Calculated properties

formula & symmetry & system & method & result \\
\hline
orthorhombic intermetallic Fe$_{2}$CoSn$_{3}$ & Cmmm & - & r2SCAN & density of states at the Fermi energy 0.56 per eV per atom \\
Ti2AlInN & P2/m & 1 + 1 superlattice & mBEEF & D(E) averaged from about 0.4 eV below to about 0.4 eV above E$_{F}$ 0.481 states/eV per atom \\